Calculated properties

formula; space group; case; functional; result
Ba2F2O2Pd; I4/mmm; -; r²SCAN; "wavelength of the dip in reflectivity 740 nm; reflectance at the dip 5 %"
BiK3P2S8; P2_12_12_1; -; r²SCAN+rVV10 shifted to the HSE06 gap; "n_a(589 nm) 2.35; b-axis refractive index at 589 nm 2.31; refractive index along the c axis at 589 nm 2.40"
4H-stannic sulfide; -; -; r²SCAN; "powder d_eff 9.35 pm/V; max. d_SHG (all polarizations parallel) 11.1 pm/V; Miller coefficient 0.052 pm/V"
Ca3Ga2P4; C2/c; -; HSE06+SOC; "σ/τ in the direction of maximum conductivity at zero doping and T = 900 K 0.00026 ×10¹⁸ per Ω m s; undoped σ/τ along the second-best conducting axis at 900 K 0.00015 ×10¹⁸ per Ω m s; lowest principal conductivity over scattering time at 900 K without doping 0.00015 ×10¹⁸ per Ω m s"
Al8Au3Ca3; C2/m; -; r²SCAN; "shear elastic modulus 45.8 GPa; elastic modulus 116 GPa; Poisson ratio (ν) 0.26; crystallographic density D_x 5.66 g/cm³; hydrostatic bulk modulus 80.0 GPa; A^U 0.59"
AlN; F-43m; at 600 K; r²SCAN; "median mean free path (MFP) of heat-conducting phonons 55 nm; median heat-carrier speed 6.3 km s⁻¹; median heat-carrier lifetime 7.7 ps"
Au5Ni4; I4/mmm; with the lattice vectors of Pd4Au5; GGA-PBEsol; net magnetic moment μ 0.2 μB per atom
L12 FePd3; -; -2.4% axial strain in the [110] direction; GGA-PBEsol; atomic volume 14 Å³ per atom
layered perovskite Ca3O7Ti2; -; nickel dopant on a titanium site (Ni_{Ti}); r²SCAN with HSE06 band edges; "(-/2-) level relative to the valence band maximum 2.20 eV; (-/2-) level's depth below the conduction band minimum 1.86 eV"
GeNbTe6; C2/m; -; r²SCAN+rVV10; exfoliation energy 22.37 meV/Å^2
BaBiNbO6; P312; -; GGA-PBEsol; "elastic constant C13 45.25 GPa; elastic constant C33 79.14 GPa; elastic constant C44 28.26 GPa; VRH Poisson's ratio 0.332; polycrystalline longitudinal elastic wave velocity v_l 4.446 km s⁻¹; aggregate shear-wave velocity V_S 2.228 km s⁻¹"
K2CrI4; I4/mmm; -; r²SCAN+U+rVV10; "magnitude of the Cr quadrupole coupling constant 8.05 MHz; highest-frequency Cr NQR line 4.02 MHz"